Calculations on TiWRh6 (P-6m2) with r2SCAN yield a distance between nearest rhodium atoms of 2.68 angstrom, a minimum W–Rh interatomic distance of 2.69 angstrom and a minimum Ti–Rh interatomic distance of 2.70 angstrom. Calculations on C18H13NO (C2/c) with r2SCAN+rVV10 yield a minimum C–H interatomic distance of 1.08 angstrom, a minimum C–O interatomic distance of 1.37 angstrom, a distance between nearest carbon atoms of 1.38 angstrom and a minimum C–N interatomic distance of 1.40 angstrom. Calculations on La2ZnSe4 (Fd-3m) with r2SCAN+rVV10 yield a minimum Zn–Se interatomic distance of 2.52 angstrom and a minimum La–Se interatomic distance of 3.00 angstrom. With r2SCAN, we obtain for Y4Pt3Ga (Pmm2) a minimum Pt–Ga interatomic distance of 2.77 angstrom and a minimum Y–Pt interatomic distance of 2.85 angstrom. With r2SCAN+U, we obtain for Ba3MnFe2O8 (P-3m1) a minimum Fe–O interatomic distance of 1.77 angstrom, a minimum Mn–O interatomic distance of 1.96 angstrom and a minimum Ba–O interatomic distance of 2.47 angstrom. Calculations on NaLiCoO3 (C2/c) with r2SCAN+U yield a minimum Co–O interatomic distance of 1.71 angstrom, a minimum Li–O interatomic distance of 1.94 angstrom and a minimum Na–O interatomic distance of 2.51 angstrom. Calculations on La2ZrAu3Al4 (P-4m2) with r2SCAN yield a minimum Au–Al interatomic distance of 2.55 angstrom, a minimum Zr–Al interatomic distance of 2.78 angstrom and a minimum La–Al interatomic distance of 3.31 angstrom. With r2SCAN+rVV10, we obtain for C26H34N4O6S2 (P-1) a minimum C–S interatomic distance of 1.74 angstrom.